Calculated properties

hexagonal VSi2 | DFT-PBEsol | unit cell volume (Z = 3): 111.9 Å³ | volume per atom: 12.44 Å³
WMoPtNi (No. 47) | DFT-PBEsol | cell volume V: 55.90 Å³ | number of formula units Z: 1
HfWC2 (No. 227) | PET-OMAD-S (machine-learned potential) | unit-cell volume: 709.5 Å³ | number of formula units Z: 16 | volume per atom: 11.09 Å³
Ca2NiN2 (I4/mmm) | r2SCAN+rVV10 | unit-cell volume: 151.1 Å³ | number of atoms in the cell: 10
Be2(BO3)(OH) (No. 61) | RPBE | cell volume (Z = 8): 568.3 Å³ | volume per atom: 8.880 Å³
W2S3Te (No. 10) | MACE-MPA-0+D3(BJ) (machine-learned potential) | unit-cell volume: 230.9 Å³ | number of formula units Z: 2 | volume per atom: 19.24 Å³
PbH2 (No. 62) | MACE-MPA-0 (machine-learned potential) | unit cell volume (Z = 4): 205.9 Å³
MnNi3Ge2 (No. 11) | DFT-r2SCAN | unit cell volume (12 atoms): 150.7 Å³
Y6Pd2Al (No. 71) | DFT-r2SCAN | cell volume V (36 atoms): 952.6 Å³ | volume per atom: 26.46 Å³
BeZn3Se4 (No. 160) | DFT-HSE06 | cell volume V (hexagonal axes, 24 atoms): 519.0 Å³ | volume per atom: 21.63 Å³
La3Se4 (No. 166) | rVV10 | unit-cell volume (hexagonal axes): 674.3 Å³ | number of formula units Z: 3 | volume per atom: 32.11 Å³
KFeO2 (No. 82) | r2SCAN+U | volume of the conventional unit cell: 1145 Å³ | number of formula units Z: 18
Li2PbF6 (No. 162) | BLYP | conventional cell volume (9 atoms): 113.0 Å³
InAl2BAs4 (No. 160) | r2SCAN+D3(BJ)-ATM | unit cell volume (hexagonal axes): 522.2 Å³ | number of atoms in the cell: 24
Ti (Fm-3m) | RPBE | unit-cell volume: 71.21 Å³ | number of atoms in the cell: 4 | volume per atom: 17.80 Å³
MgNi12B5 (No. 71) | DFT-r2SCAN | conventional cell volume (Z = 2): 333.7 Å³ | volume per atom: 9.270 Å³
TiCoAl5 (P4/mmm) | EAM (force field) (remark: doubtful: it relaxed to a cell whose proportions differ from the given one's by over 8%) | unit-cell volume: 120.7 Å³ | number of atoms in the cell: 7 | volume per atom: 17.24 Å³
Hg6STe5 (No. 156) | DFT-PBEsol | unit cell volume (Z = 1): 397.0 Å³
Y2CoNiIn4 (No. 38) | DFT-PBEsol | conventional cell volume (16 atoms): 319.9 Å³ | volume per atom: 19.99 Å³
ZnPd3 (I4/mmm) | DFT-r2SCAN | unit cell volume: 116.3 Å³ | number of atoms in the cell: 8 | volume per atom: 14.54 Å³
Mn2GeTaSe6 (No. 12) | r2SCAN+rVV10 | unit cell volume: 3656 Å³ | number of atoms in the cell: 160
Pb2SeTe (No. 26) | DFT-PBEsol | conventional cell volume: 301.8 Å³ | number of formula units Z: 2
MgGeSi2N4 (No. 82) | DFT-r2SCAN | unit-cell volume: 182.3 Å³ | number of formula units Z: 2
Li3Cr2O5 (No. 1) | r2SCAN+U | unit cell volume (20 atoms): 168.0 Å³
Cs2KNiF6 (No. 225) | CHGNet 0.3.0 (machine-learned potential) | unit cell volume (Z = 4): 752.0 Å³
ordered Bi2Te0.5Se0.5 (No. 164) | DFT-PBEsol | conventional cell volume (12 atoms): 380.1 Å³
K2Bi4S7 (No. 15) | PET-OMAD-S (machine-learned potential) | unit cell volume: 1472 Å³ | number of formula units Z: 4 | volume per atom: 28.31 Å³
GaAl2As2Sb (No. 156) | DFT-PBEsol | unit cell volume: 149.5 Å³ | number of formula units Z: 1
SrAu2PdGe (Imm2) | DFT-PBEsol | volume of the unit cell: 203.9 Å³ | number of atoms in the cell: 10
Sr2AlGeP (No. 11) | PET-OMAD-S (machine-learned potential) | unit-cell volume: 277.5 Å³ | number of formula units Z: 2
MgPb3Se3Te (No. 25) | MACE-MPA-0 (machine-learned potential) | conventional cell volume: 235.0 Å³ | number of atoms in the cell: 8
Ca3Cd (No. 63) | DFT-r2SCAN | volume of the conventional unit cell: 581.9 Å³ | number of atoms in the cell: 16 | volume per atom: 36.37 Å³